DFT results

Calculations on KRhF₆ (R3̄) with GAM yield a conventional cell volume (hexagonal axes) of 369.1 Å³ and a number of atoms in the cell of 24. With hybrid DFT (HSE06), we obtain for Fr₂WOCl₅ (I4mm) a volume of the conventional unit cell (18 atoms) of 590.3 Å³. With DFT (r2SCAN), we obtain for AlSbO4 (Cmmm) a unit cell volume (12 atoms) of 122.4 Å³. Calculations on TaNbIrAl3 (P63mc) with BEEF-vdW yield a unit-cell volume (12 atoms) of 187.1 Å³ and a volume per atom of 15.60 Å³. With DFT (PBEsol), we obtain for Co₃PtSi₈ (C2/m) a cell volume V of 317.7 Å³ and a number of formula units Z of 2. With HSEsol, we obtain for LaAcCu2Te4 (C2/m) a cell volume V (16 atoms) of 484.2 Å³. With MACE-MPA-0 (machine-learned potential), we obtain for YPbPO (P4/mmm) a unit cell volume of 81.69 Å³, a number of formula units Z of 1 and a volume per atom of 20.42 Å³. With revTPSS, we obtain for MgTlO₆I (P312) a volume of the conventional unit cell of 111.3 Å³ and a number of formula units Z of 1. Calculations on PbZnSTe (Pmmn) with DFT (PBE) yield a volume of the unit cell of 211.2 Å³ and a number of atoms in the cell of 8. Calculations on SrZnAsP (Imm2) with r2SCAN+rVV10 yield a unit-cell volume (Z = 4) of 346.4 Å³. Calculations on FeIn₂S₄ (iron thioindate) (I4̄) with PET-OMat-S (machine-learned potential) yield a unit cell volume (14 atoms) of 346.5 Å³. Calculations on RhAl (rhodium aluminide) (Cmme) with r2SCAN+SOC yield a cell volume V of 220.5 Å³ and a number of formula units Z of 8. Calculations on AuCd₅ (P6̄2m) with DFT (r2SCAN) yield a cell volume V (Z = 1) of 120.8 Å³. With r2SCAN+rVV10, we obtain for rock-salt aluminum nitride a unit-cell volume of 65.43 Å³ and a number of atoms in the cell of 8. With PBE+D3(BJ), we obtain for MgSeO (R3) a unit cell volume (hexagonal axes, Z = 12) of 526.5 Å³. Calculations on Ni2MnIn (Fm-3m) with DFT (PBEsol) yield a cell volume V of 210.6 Å³ and a number of atoms in the cell of 16. With DFT (r2SCAN), we obtain for Ta5W (C2/m) a unit cell volume (12 atoms) of 211.8 Å³ and a volume per atom of 17.65 Å³. With hybrid DFT (HSE06), we obtain for Cu₂RuO₅ (P2/m) a cell volume (16 atoms) of 161.8 Å³. Calculations on Pb₄SnSe₅ (R3̄m) with DFT (r2SCAN) yield a volume of the unit cell (hexagonal axes, 30 atoms) of 871.7 Å³. With DFT (r2SCAN), we obtain for BaS2 (Immm) a volume of the conventional unit cell of 183.7 Å³ and a number of formula units Z of 2. Calculations on Mg₃Nb₂ (R3̄m) with DFT (LDA) yield a unit cell volume (hexagonal axes, 15 atoms) of 282.6 Å³ and a volume per atom of 18.84 Å³. With DFT (PBEsol), we obtain for SrAg₂Sn₃ (P6/mmm) a cell volume V (6 atoms) of 154.1 Å³. Calculations on SnGeTe₂ (R3m) with DFT (r2SCAN) yield a unit-cell volume (hexagonal axes) of 1464 Å³ and a number of formula units Z of 12. With MACE-MPA-0 (machine-learned potential), we obtain for Ga2AsBi (R3m) a unit cell volume (hexagonal axes, 12 atoms) of 342.1 Å³.